Calculated properties

- Mg5Pd6Rh (space group Immm): r²SCAN intraband plasma frequency 3.89 eV, v_F,rms 4.97 ×10⁵ m/s, ρ·λ 17.9 ×10⁻¹⁶ Ω m², smallest principal plasma frequency 3.46 eV, largest principal plasma frequency 4.49 eV, product of bulk resistivity and mean free path (ρ_0λ) along the optimal axis 13.5 ×10⁻¹⁶ Ω m²
- Cu4Ga3 (space group R-3): r²SCAN volume-specific absorption cross-section σ_abs/V of a small sphere in H₂O (400–700 nm) 10 μm²/μm³, volume-specific absorption cross-section σ_abs/V of a small sphere in H₂O (700–1350 nm) 2.7 μm²/μm³
- Ir2CuZn (space group P4mm), neutral Zn-on-Ir antisite (next to 8 Ir and 4 Zn), 32-atom cell: GGA-PBEsol electronic density of states near the Fermi level (within about 0.4 eV) 0.672 states/eV per atom
- LuP3O9 (space group Cc), at 300 K: r²SCAN volumetric specific heat at constant volume 1.84 MJ/(m³ K)
- GaGe2In2S6Sc (space group C2): TM hole effective mass m_h* harmonically averaged over directions 0.470 m_e
- NaH3Se2O6 (space group P21/c): r²SCAN computed E_g^dir 4.75 eV [measured: optical gap = 4.95 eV (α, single crystal, 293 K, optical absorption edge)]
- Ga2MnS3Se (space group P1): r²SCAN stiffness matrix element C24 -3.4 GPa, stiffness matrix element C25 -1.0 GPa, stiffness matrix element C26 -0.2 GPa, stiffness matrix element C34 -2.4 GPa, stiffness matrix element C35 -2.8 GPa, stiffness matrix element C36 0.6 GPa
- Cu2AuSn (space group Ama2): r²SCAN density of states at the Fermi level with spin-orbit coupling 0.26 per eV per atom
- Ta2Mo3Ni7P11S2 (space group P3m1), (0001) surface, no spin: r²SCAN surface energy σ 0.04 J m⁻²
- Au4BiGe3La2 (space group P-4m2): r²SCAN Re ε_r at 633 nm wavelength -1.8, imaginary part of the dielectric constant at a wavelength of 633 nm 23
- CaPPt3 (space group P4/nmm): r²SCAN intraband plasma frequency Ω_p 3.7 eV, rms Fermi velocity 0.47 ×10⁶ m/s, Allen–Dynes logarithmically averaged phonon energy 8.7 meV, ħω̄_2 12 meV, electron-phonon coupling constant λ times mean square phonon energy 180 meV², phonon energy ħω where cumulative λ(ω) reaches λ/2 7.5 meV
- (20-21) Al2MgSi2 surface (space group P-3m1): r²SCAN work function φ 3.78 eV
- silicon monotelluride (space group R-3m): r2SCAN+rVV10 interlayer sliding barrier 1.76 meV/Å², barrier height for layer gliding (at the higher-barrier gap where there are two) 68.71 meV/Å²
- AgLaNi (space group Cmcm): r²SCAN bandwidth of hyperbolic dispersion 0.00 eV, avg. Im ε_inter for λ from 800 to 2500 nm 32
- AsSbSr (space group Cm): r2SCAN+rVV10 4p orbital population per As atom (occupied states) 3.9, occupied As 4p band center relative to the Fermi level -2.89 eV
- Cu3Zr4 (space group I4/mmm): r²SCAN volume-specific absorption cross-section σ_abs/V of a small sphere in H₂O (400–700 nm) 12 μm²/μm³, volume-specific absorption cross-section σ_abs/V of a small sphere in H₂O (700–1350 nm) 5.0 μm²/μm³